We ran r2SCAN+rVV10 on Cd2TeS (R3m) and found that its Cv(50 K) is 44.0 J/(mol K), its Cv(100 K) is 72.0 J/(mol K), its Cv(200 K) is 90.4 J/(mol K), its Cv(298 K) is 95.2 J/(mol K), its Cv(600 K) is 98.8 J/(mol K) and its Cv(1000 K) is 99.2 J/(mol K).

We ran r2SCAN+U+rVV10 on NiCrCl6 (nickel chromium chloride) (P-31m, No. 162) and found that its energy above the convex hull is 123 meV/atom, its DOS at EF is 0.55 per eV per atom, its γ_band is 10.32 mJ/(mol K²) and its density is 3.01 g/cm3.

We ran PBEsol+DMFT on RuSn2 (Fm-3m) and found that its Sommerfeld constant is 6.600 mJ/(mol K²).

We ran r2SCAN meta-GGA on Ca2LaNi4Al2 intermetallic (C2/m, No. 12) and found that its energy above the convex hull is 29 meV/atom, its cohesive energy per atom is 4.14 eV atom⁻¹, its DOS at EF is 0.60 per eV per atom, its γ_band is 12.69 mJ/(mol K²) and its density is 4.92 g/cm3.

When LaMg2SnGe (lanthanum magnesium tin germanide) (I4mm, No. 107) is calculated with r2SCAN meta-GGA, the energy above the convex hull is 44 meV/atom, the cohesive energy per atom is 3.47 eV atom⁻¹, the DOS at EF is 0.48 per eV per atom, the γ_band is 5.60 mJ/(mol K²), the density is 5.12 g/cm3 and the energy of formation including the spin-orbit interaction is -0.576 eV atom⁻¹.

We ran PBEsol+DMFT on Rh2Pd3 (I4/mmm) and found that its Sommerfeld constant is 28.300 mJ/(mol K²).

When Ba2MgZn3In4 intermetallic (P-4m2, No. 115) is calculated with r2SCAN meta-GGA, the energy above the convex hull is 62 meV/atom, the cohesive energy per atom is 2.37 eV atom⁻¹, the DOS at EF is 0.41 per eV per atom, the γ_band is 9.7 mJ/(mol K²) and the density is 6.00 g/cm3.

When NbWZr2S8 (P3m1) is calculated with PBEsol+DMFT, the Sommerfeld constant is 8.11 mJ/(mol K²).

When Zr6MoBi2 intermetallic (P-62m, No. 189) is calculated with r2SCAN meta-GGA, the energy above the convex hull is 14 meV/atom, the cohesive energy per atom is 5.22 eV atom⁻¹, the DOS at EF is 0.59 per eV per atom, the γ_band is 12.51 mJ/(mol K²), the density is 8.57 g/cm3 and the energy of formation including the spin-orbit interaction is -0.271 eV atom⁻¹.

We ran PBEsol+DMFT on Co3PtAl4 intermetallic (R3, No. 146) and found that its Sommerfeld constant is 24.056 mJ/(mol K²).

When BaAg2Sb2 (I4/mmm) is calculated with r2SCAN+rVV10, the energy above the convex hull is 31 meV/atom, the cohesive energy per atom is 3.38 eV atom⁻¹, the DOS at EF is 0.36 per eV per atom, the γ_band is 4.25 mJ/(mol K²), the density is 7.28 g/cm3 and the energy of formation including the spin-orbit interaction is -0.552 eV atom⁻¹.

We ran PBEsol+DMFT on La4NiPt3Si4 (lanthanum nickel platinum silicide) (C2, No. 5) (at 1.5 GPa) and found that its Sommerfeld constant is 20.04 mJ/(mol K²).

When VAgSb (vanadium silver antimonide) (P4/nmm, No. 129) is calculated with r2SCAN meta-GGA, the energy above the convex hull is 163 meV/atom, the cohesive energy per atom is 3.38 eV atom⁻¹, the DOS at EF is 0.45 per eV per atom, the γ_band is 3.15 mJ/(mol K²), the density is 7.56 g/cm3 and the energy of formation including the spin-orbit interaction is -0.017 eV atom⁻¹.

When CoTa intermetallic (Pm-3m, No. 221) is calculated with PBEsol+DMFT (remark: not the ground state), the Sommerfeld constant is 15.678 mJ/(mol K²).

When B33 HfNi (Cmcm) is calculated with PBEsol+DMFT, the Sommerfeld constant is 2.990 mJ/(mol K²).

When Cr2F5 (C2/c) is calculated with harmonic phonons (r2SCAN+U, with PBEsol+U's Born charges), the upper limit over lower limit of the lowest-frequency gap in the r2SCAN+U phonon spectrum (set to 1 without a gap) is 1, the E_ZPE (r²SCAN+U) is 56.4 meV/atom, the S_vib (298 K, r2SCAN+U) is 159.6 J/(mol K) and the phonon heat capacity at 298 K in the harmonic approximation (r2SCAN+U) is 142.1 J/(mol K).